DFT results

## NbNi2Al5 (I4/mmm), (101) surface, no spin
r2SCAN+rVV10 results
work function: 4.57 eV

## delta′-Ti2N (I4_1/amd, tetragonal), (001)-oriented surface, outermost layer Ti, subsurface N
r²SCAN results
work function: 3.59 eV

## Cr3Si-type Nb3Si, (110)-oriented surface, outermost layer Si, subsurface Nb
r²SCAN results
work function: 4.74 eV

## spinel ZnIn2O4 (Fd-3m), (111) surface, ending in half a plane of In over Zn
r²SCAN results
work function: 5.50 eV

## LaNb2N3 (Immm, orthorhombic), (011)-oriented surface, outermost layer half a layer of La, subsurface N
r²SCAN results
work function: 1.83 eV

## Hf2ZnN (Cmcm, orthorhombic), (150)-oriented surface
r²SCAN results
work function: 3.56 eV

## Zr2Te (Pnma, orthorhombic), (101)-oriented surface, outermost layer Zr, subsurface Zr and 2 Te
r²SCAN results
work function: 3.29 eV

## D022 NbPd3, (101)-oriented surface, outermost layer half a layer of Pd, subsurface Pd and Nb
r²SCAN results
work function: 4.56 eV

## Y2ZrZn3 (P-3m1, trigonal), (10-10)-oriented surface, 4.2 Å thick layer
HSE results
work function: 3.09 eV

## Yb2Zn3Ge3 (C2/m, monoclinic), (100)-oriented surface, outermost layer YbZn, subsurface Zn
r²SCAN results
work function: 4.05 eV

## Sc2Pt3Si2 (Pbam, orthorhombic), (111)-oriented surface
r²SCAN results
work function: 3.78 eV

## La3NiCu3 (C2/m, monoclinic), (100)-oriented surface, 10.0 Å thick layer
HSE12s results
work function: 3.03 eV

## In5Ge (Cmmm, orthorhombic), (100)-oriented surface
r²SCAN results
work function: 4.03 eV

## LaAuAl3 (I4mm, tetragonal), (001)-oriented surface, outermost layer La, subsurface Al
r²SCAN results
work function: 2.76 eV

## Zr6RuOs2 (I4/mcm, tetragonal), (102)-oriented surface
r²SCAN results
work function: 3.75 eV

## Nb2WS4Se2 (Cm, monoclinic), ultrathin sheet, 2 layers thick
r2SCAN+D3(BJ) results
remark: doubtful
work function: 6.09 eV

## LaCo6Si4 (P-6m2, hexagonal), (10-10)-oriented surface, outermost layer La, subsurface Co
r²SCAN results
work function: 2.35 eV

## WRh3Al2 (P4/mmm, tetragonal), (101)-oriented surface, 11.0 Å thick layer
HSE results
work function: 3.96 eV

## W7Mo (R-3m), (01-12) surface
r²SCAN results
work function: 4.84 eV

## YV6Sn6 (P6/mmm, hexagonal), (0001)-oriented surface, outermost layer Sn, subsurface 3 V
r²SCAN results
work function: 4.92 eV

## InSnBi (F-43m, cubic), (110)-oriented surface, 5.2 Å thick layer
r²SCAN results
work function: 4.30 eV

## Rh2In2Sn, (10-10) film, about 8 Å thick (on the ordered crystal's own axes), with Ga for the outermost In
HSE results
work function: 4.55 eV

## YNi4As2 (P42/mnm), (110) surface, ending in 2 Ni over Ni2As
r²SCAN results
work function: 4.51 eV

## FeIn (P4/mmm), (101) surface
r²SCAN results
work function: 4.30 eV